[PBEsol] GaAl2B2N5 (Cm): conventional cell volume = 172.7 Å³, number of atoms in the cell = 20
[HSE06] K2PbSeTe (P2_1/m): cell volume = 418.4 Å³, number of atoms in the cell = 10
[r2SCAN] HfW3C2As2 (P3m1): unit cell volume (8 atoms) = 112.1 Å³
[LDA] Fe3CoPdNi (Amm2): volume of the conventional unit cell (Z = 2) = 134.3 Å³, volume per atom = 11.19 Å³
[r2SCAN+D3(BJ)] SnHfV2S8 (P2/m): volume of the unit cell = 242.1 Å³, number of atoms in the cell = 12
[PBE] Sn2SiGe (Imm2): unit cell volume = 460.4 Å³, number of formula units Z = 4, volume per atom = 28.78 Å³
[LDA] GeSiC2 (P-6m2): unit cell volume = 57.18 Å³, number of atoms in the cell = 4
[PBE] MgAu2SnSe4 (C2/m): unit cell volume = 389.1 Å³, number of formula units Z = 2